Calculated properties

## monoclinic CaMnSi$_{2}$O$_{6}$ in C2/c
r2SCAN+U results
formation energy per atom: -3.04 eV atom⁻¹
measured: formation enthalpy -2947.2 kJ/mol (clinopyroxene, 298 K)

## galenobismutite (PbBi$_{2}$S$_{4}$)
B3LYP results
remark: it relaxed far from the starting structure
formation energy per atom: -0.42 eV atom⁻¹

## ZrSn2GeO8 in I-4
DFT (PBEsol) results
formation energy per atom: -2.10 eV atom⁻¹

## LuVO4 in P2/c
DFT (PBEsol) results
formation energy per atom: -2.97 eV atom⁻¹

## TiRhBi in F-43m
RPA@r2SCAN results
formation energy per atom: -0.58 eV atom⁻¹

## hexagonal LaMgZn intermetallic in P$\bar{6}$m2
DFT (r2SCAN) results
formation energy per atom: -0.20 eV atom⁻¹

## orthorhombic ErYMgS$_{4}$ (erbium yttrium magnesium sulfide) in Imma
DFT (r2SCAN) results
formation energy per atom: -2.19 eV atom⁻¹

## Au2InAlS2Se2 in C2
PBEsol+D3(BJ) results
remark: doubtful: it includes the strain energy of another functional's geometry
formation energy per atom: -0.34 eV atom⁻¹

## Cd5Se4Te in Immm
DFT (r2SCAN) results
formation energy per atom: -0.58 eV atom⁻¹

## TaMo6 in Fmmm
DFT (PBEsol) results
formation energy per atom: -0.04 eV atom⁻¹

## cubic ordered InSb$_{0.75}$P$_{0.25}$ in P$\bar{4}$3m
r2SCAN+rVV10 results
formation energy per atom: -0.20 eV atom⁻¹

## orthorhombic HfTa$_{2}$AlC$_{4}$ (hafnium tantalum aluminum carbide) in Pmmm
LAK results
formation energy per atom: -0.55 eV atom⁻¹

## orthorhombic RhPd$_{14}$Pt intermetallic in Amm2
DFT (r2SCAN) results
formation energy per atom: 0.02 eV atom⁻¹

## In3AlSb4 in P-43m
r2SCAN+rVV10 results
formation energy per atom: -0.20 eV atom⁻¹

## tetragonal Ca$_{2}$TiO$_{4}$ (calcium titanium oxide) in P4$_{1}$22
r2SCANh results
formation energy per atom: -3.35 eV atom⁻¹

## Mo$_{0.95}$Mn$_{0.05}$Te$_{2}$ in P6$_{3}$/mmc, substitutionally disordered alloy
r2SCAN+rVV10 results
formation energy per atom: -0.29 eV atom⁻¹